DFT results

When Zn11SiSb10 (space group P1) is calculated with DFT (r2SCAN), the M_tot per f.u. is 0.00 Bohr magnetons.